DFT results

Compound & Space group & System & Method & Result & experiment \\
\hline
BiOF & F$\bar{4}$3m & - & HSE06 hybrid DFT & theoretical least direct gap 3.69 eV; density 5.77 g/cm³; energy above competing phases 260 meV/atom & BiOF (P4/nmm): band gap 3.6 eV (direct); BiOF (zavaritskite, P4/nmm): density 9 g/cm³ (synthetic) \\
BaCu$_2$Ge$_2$ & C2/m & - & r2SCAN meta-GGA & net moment 0.00 μB/atom & - \\
Ga$_2$Te$_2$Se & Cc & - & r²SCAN+rVV10 & energy of formation -0.48 eV/atom & - \\
Cr$_3$CoS$_4$Br$_4$ & - & 2D sheet & HSE03 & electron affinity 5.61 eV & - \\
CuAl2-type CuIn$_2$ & I4/mcm & - & DFT (PBEsol) & lowest optical phonon at the zone centre (negative if imaginary) 72.63 cm⁻¹; resistivity from phonons at 300 K (in the basal plane) 6.235 μΩ cm; resistivity from phonons at 300 K (along c) 5.851 μΩ cm; electron-phonon coupling constant λ 0.442; electrons' mean free path at 300 K 14.42 nm & - \\
bcc V & - & - & PW91 & density of states within about 0.4 eV of the Fermi level 1.635 states/eV per atom & - \\
Cr$_8$NiZn & P4mm & - & DFT (PBE) & volume 12.0 Å³/atom & - \\
C$_5$H$_2$N$_3$Cl & P1 & - & r²SCAN+D4 & volume 12.9 Å³/atom & - \\